Formula; Space group; Method; Remark; Highest zone-center phonon frequency [cm-1]
InGaSb2; No. 156; PET-MAD-S 1.6 (machine-learned potential); without LO-TO splitting; 216